{"compound": "CoNi6Sb", "space_group": "P4/mmm", "method": "PET-OMat-S (machine-learned potential)", "bulk modulus [GPa]": 178}
{"compound": "TaSi2", "space_group": "P3112", "system": "Al substituting for Ta, 1 in 9", "method": "HSEsol", "remark": "doubtful: the average over energy may be far from the value at the Fermi level itself, and can even change the other way", "density of states within about 0.4 eV of the Fermi level [states/eV per atom]": 0.229}
{"compound": "Td-TaIrTe4(001) covered by L10 MnPt(110)", "method": "r²SCAN+rVV10", "work of separation [J/m²]": 1.24, "shortest distance across [Å]": 2.58, "contact potential [eV]": -0.11}
{"compound": "Hf2SnS5Te", "space_group": "P3m1", "system": "+4.5% biaxial strain in the (0001) plane", "method": "rev-vdW-DF2", "density of states within about 0.2 eV of the Fermi level [states/eV per atom]": 0.095, "energy relative to the unstrained cell [meV/atom]": 35.29, "mean in-plane stress, positive in tension [GPa]": 5.242}
{"compound": "hexagonal WN(10-10) covered by δ-NbN(100)", "method": "r²SCAN+rVV10", "work of separation [J/m²]": 2.40, "shortest distance across [Å]": 2.14, "contact potential [eV]": -2.17}
{"compound": "hexagonal SmPO4", "method": "DFT-r2SCAN", "vibrational free energy (50 K) [meV/atom]": 87, "vibrational free energy (100 K) [meV/atom]": 85, "vibrational free energy (200 K) [meV/atom]": 76, "vibrational free energy (298 K) [meV/atom]": 61, "vibrational free energy (600 K) [meV/atom]": -19, "vibrational free energy (1000 K) [meV/atom]": -177}
{"compound": "NaLaZr2O6", "space_group": "R3", "method": "DFT-HSE06", "remark": "doubtful: it includes the strain energy of another functional's geometry", "formation energy [eV/atom]": -3.36}
{"compound": "Ca2GeO4", "space_group": "Fddd", "system": "at 600 K", "method": "DFT-r2SCAN", "lattice thermal conductivity within one 100 nm grain (a) [W/(m K)]": 2.8, "lattice thermal conductivity within one 100 nm grain (b) [W/(m K)]": 3.2, "lattice thermal conductivity within one 100 nm grain (c) [W/(m K)]": 3.3}